Calculated properties

In4Sc3La2 [P21/c] | r2SCAN | average volume per atom: 27.6 Å³ per atom
monoclinic FeCaO3 | r2SCAN+U | average volume per atom: 10.7 Å³ per atom
Ni3RuLu2 [R-3m] | r2SCAN | average volume per atom: 15.0 Å³ per atom
AcScZn2Al2 [P-3m1] | r2SCAN | average volume per atom: 21.9 Å³ per atom